Simulation summary

compound & space group & system & functional & remark & result \\
\hline
RbK2TlI4 & P2/m & - & r²SCAN+rVV10 & - & conduction-band effective mass along b 0.35 m₀; electron effective mass at 6° from c* 0.61 m₀; electron effective mass in a direction tilted 6 degrees from the a axis 1.8 m₀ \\
Li6Ba2Mg & C2/m & - & r²SCAN & - & D_calc 2.01 g cm⁻³; decomposition energy ΔEd (compound minus competing phases) 26 meV atom⁻¹; cohesion energy 1.69 eV per atom; total DOS at the Fermi energy 0.59 per eV per atom \\
Rb3SbO4 & I-42m & - & r²SCAN+rVV10 shifted to the HSE06 gap & - & direct absorption edge (α = 1 μm⁻¹) 4.76 eV; calculated blueshift of the absorption onset from the bandgap 0.62 eV; direct absorption edge (α = 10 μm⁻¹) 5.10 eV; direct absorption coefficient at 589 nm 0.00 per μm; η_max of an ideal 0.5 μm thick solar cell (direct transitions only) 0.0 % \\
BaSrIn2O6 & Fm-3m & - & HSE & - & bulk modulus B 123 GPa \\
HfTa2Fe9 & R-3m & - & r²SCAN & - & elastic stiffness C11 337 GPa; elastic stiffness C12 117 GPa; elastic stiffness C13 101 GPa; elastic stiffness C33 331 GPa; elastic stiffness C44 89.6 GPa; elastic stiffness C14 10.8 GPa \\
LaAsSe3 & Pnma & - & r²SCAN & - & effective mass of holes in the c direction 0.35 m₀; mh* (∥ b) 0.40 m₀; hole effective mass along a 0.47 m₀ \\
Pb2Zn2SnSe5 & R3m & on the lattice of Pb2Cd2SnSe5 & GGA-PBEsol & - & average distance from each atom to its closest neighbor 2.787 Å; average of the 6 shortest interatomic distances from the Zn site 2.806 Å \\
Cs3KRb2Au3I3 & Cm & - & PET-MAD-S 1.6 (machine-learned potential) & - & volume 48.0 Å³/atom \\
NiCu2In & P4/mmm & - & LDA & - & volume 12.7 Å³/atom \\
β-lead monoxide & Pbcm & hafnium incorporated on the lead sublattice (HfPb), 1 in 16 & rev-vdW-DF2 & doubtful: it includes the strain energy of another functional's geometry & ΔE_sub -2.58 eV \\
silver metagermanate & P2_12_12_1 & chlorine incorporated on the oxygen sublattice (ClO), site 4a at 0.15 0.92 0.96, in equilibrium with the phases into which the crystal would decompose & r²SCAN with HSE06 band edges & further charges may be stable & formation energy E_f of the defect with charge 0 for a Fermi level at the top of the valence band 2.40 eV \\
Bi3FeO6 & Cmc2_1 & - & r²SCAN+U & - & TCW -3.4 K \\